Simulation summary

## Y2Pd7Al12 (P-6)
r2SCAN results
cell volume (Z = 1): 349.0 Å³

## c-O2Zr
LDA results
conventional cell volume (Z = 4): 125.5 Å³
volume per atom: 10.46 Å³

## orthorhombic InLaO3 (#62)
r²SCANh results
unit cell volume (Z = 4): 279.4 Å³
volume per atom: 13.97 Å³

## NaCl-type BiSc
r²SCAN+rVV10 results
cell volume (8 atoms): 214.2 Å³

## RuIrCu6Al8 (Cmmm)
PBE results
cell volume (32 atoms): 430.8 Å³
volume per atom: 13.46 Å³

## CsP2Ti2 (#139)
MACE-MPA-0 (machine-learned potential) results
volume of the conventional unit cell: 259.7 Å³
number of formula units Z: 2
volume per atom: 25.97 Å³

## bcc Na
PBEsol results
volume of the unit cell (2 atoms): 72.65 Å³
volume per atom: 36.33 Å³

## Al2Fe9In (#164)
HSE06 results
unit-cell volume: 163.2 Å³
number of formula units Z: 1
volume per atom: 13.60 Å³

## AsIn4Sb3 (#121)
PET-OMat-S (machine-learned potential) results
unit cell volume: 554.9 Å³
number of formula units Z: 2
volume per atom: 34.68 Å³

## Mo3Ta (#123)
PBEsol results
unit-cell volume: 63.43 Å³
number of formula units Z: 1
volume per atom: 15.86 Å³

## LiSn2C4 (Amm2)
LDA results
cell volume (14 atoms): 193.0 Å³

## CSn11 (#156)
HSE06 results
unit-cell volume: 383.1 Å³
number of atoms in the cell: 12

## Zn2HfSnO6 (R3)
PBE results
unit cell volume (hexagonal axes, 30 atoms): 355.8 Å³
volume per atom: 11.86 Å³

## TiHfO4 (Pmn21)
SevenNet-l3i5+D3(BJ) (machine-learned potential) results
conventional cell volume: 225.2 Å³
number of atoms in the cell: 12

## bcc Fe
r²SCAN, at 300 K with vibrations results
conventional cell volume (2 atoms): 23.84 Å³
volume per atom: 11.92 Å³

## RbUO3Br (P21/m)
r²SCAN+rVV10 results
volume of the conventional unit cell (12 atoms): 259.4 Å³

## FeCoPtNi (Pmmm)
EAM (force field) results
volume of the conventional unit cell: 46.91 Å³
number of formula units Z: 1

## Ge2O3Rb2 (#199)
r²SCAN+rVV10 results
cell volume (28 atoms): 554.7 Å³

## SnGeSe2 (R3m)
SevenNet-l3i5 (machine-learned potential) results
unit cell volume (hexagonal axes): 312.1 Å³
number of formula units Z: 3

## CrN3Ti2 (#139)
PBEsol results
unit-cell volume: 108.5 Å³
number of atoms in the cell: 12

## K3O6PtTl2 (#12)
r2SCAN results
cell volume (24 atoms): 370.3 Å³

## Ca8InN4 (#87)
r2SCAN results
volume of the unit cell (26 atoms): 558.5 Å³

## CuInBr4 (C2/m)
MACE-MPA-0+D3(BJ) (machine-learned potential) results
cell volume V: 318.1 Å³
number of formula units Z: 2

## alpha-PdTi
r²SCAN+SOC results
cell volume V: 61.73 Å³
number of formula units Z: 2

## Al2B2GaN5 (#160)
SevenNet-l3i5 (machine-learned potential) results
unit cell volume (hexagonal axes): 268.7 Å³
number of atoms in the cell: 30

## Ge2Hf2Ti (#127)
SevenNet-l3i5 (machine-learned potential) results
unit-cell volume: 182.2 Å³
number of atoms in the cell: 10
volume per atom: 18.22 Å³

## ZrVCrGa (F-43m)
r²SCAN+rVV10 results
cell volume (16 atoms): 259.4 Å³

## Ag5As2CuS8 (#5)
PBEsol results
unit cell volume: 675.1 Å³
number of atoms in the cell: 32

## Zr3N2O3 (Cmcm)
SevenNet-0 (machine-learned potential) results
volume of the unit cell (32 atoms): 473.4 Å³

## HOSeY (#11)
HSE06 results
volume of the unit cell: 134.1 Å³
number of atoms in the cell: 8

## wurtzite HgTe (P63mc)
Stillinger-Weber (force field) results
cell volume (Z = 2): 134.8 Å³
volume per atom: 33.70 Å³

## OTi (#194)
r²SCAN+U results
cell volume: 39.96 Å³
number of atoms in the cell: 4